HSE gives C₁₄H₁₄O₂S₂ in C2/c a calculated smallest valence-to-conduction band separation at the same k-point of 4.00 eV and a calculated band gap with SOC of 3.95 eV.
a hydrogen-like model (on r2SCAN's band mass) gives the Be interstitial (Beᵢ) in N₄Zr₃ in Pnma (remark: a hydrogen-like estimate) a deepest defect level measured from the nearest band edge of 0.03 eV.
HSE predicts that Li replacing Ca (LiCa) in Ca₂GeO₄ in Pnma (site at 0 0 0, multiplicity 4, Wyckoff letter a) (remark: further charges may be stable) has a zero-phonon line (ZPL) for electron capture at q = 0 of 4.43 eV, a Franck-Condon shift dFC for capture of an electron by a center of charge 0 of 1.37 eV, an average phonon energy for electron capture in charge state 0 of 58 meV, a lower limit of the Huang-Rhys parameter for electron capture at q = 0 of 23.9, a classical NMP barrier (e⁻ capture, initial charge state 0) of 1.69 eV and an emission peak energy for radiative electron capture in charge state 0 of 3.05 eV.
GGA-PBEsol gives fcc Ga(1 1 0) a surface energy of 0.6 J m-2. In the lab, Ga (Cmce) shows a mean surface energy of 0.767 J/m² (283 to 293 K).
HSE gives monazite LaO₄P (remark: of the electrons alone, at long wavelengths) a real part of the refractive index of 1.78 and an optical birefringence of 0.0589. In the lab, it shows a refractive index of 1.84 (monazite, at 589 nm, greatest principal value).
r2SCAN+rVV10 predicts that the 121Sb Mössbauer parameters of AuLaSSb in R-3m has a chemical isomer shift of antimony with respect to InSb of -0.48 mm/s, a Sb quadrupole interaction eQV_zz of -7.70 mm/s, a Vzz at the Sb nucleus of 17.6 ×10²¹ V/m² and an EFG asymmetry parameter η at the Sb site of 0.00.
r2SCAN with spin–orbit coupling predicts that In₂O₇Sn₂ in Fd-3m has a SOC-corrected r2SCAN band gap of 1.07 eV.
r2SCAN+rVV10 gives CeNa₂Se₄Sn in P2/m a Vzz at the Sn nucleus of 0.94 ×10²¹ V/m² and an EFG asymmetry parameter η at the Sn site of 0.97.
r²SCAN predicts that Ni₄TiZn in F-43m has a density of states at the Fermi energy of 0.67 per eV per atom.
DD-RSH-CAM predicts that K replacing Ba (KBa) in BaO₇Si₂Zn₂ in Cmcm (remark: further charges may be stable) has a (0/-1) CTL above the VBM of 2.27 eV and a (0/-1) CTL below the CBM of 5.38 eV.
r²SCAN predicts that Ca₂Ge₂Pd₃ in Pmma has a ρ × λ (worst axis) of 65.9 ×10⁻¹⁶ Ω m².
LDA predicts that Ga2AlP2N in Cm has a hole effective mass mh* harmonically averaged over directions of 0.480 m0, a Voigt–Reuss–Hill shear modulus of 60.93 GPa, a VRH-averaged elastic modulus E of 155.4 GPa, a Poisson's ratio (Voigt–Reuss–Hill average) of 0.275 and an empirical Vickers hardness estimate of 9.201 GPa.
the study of a defect (r2SCAN+rVV10, along one configuration coordinate) gives Ag replacing Ge (AgGe) in orthorhombic GeS in Pnma a full width at half-maximum (FWHM) of the defect-related PL band at 300 K of 0.28 eV and a Huang–Rhys parameter S of the defect center of 14.8.
r2SCAN+U+rVV10 shifted to the HSE06 gap gives Br₆GaIn₂Ti in P-1 a calculated absorption edge offset above Eg of 0.27 eV, a direct absorption onset at α = 10 μm⁻¹ of 3.17 eV, a 589 nm absorption coefficient due to k-conserving transitions of 0.00 per μm and a photovoltaic efficiency limit of a 0.5 μm film from direct optical transitions of 13.3 %.
TASK predicts that AsFO in Cc (+1% isotropic strain within the (100) plane) has an electron band mass of 1.04 m0.
HSE predicts that Lu₂MgO₆Ti(11-20) in R-3 (5.4 Å thick) has a surface ionization energy of 7.2 eV.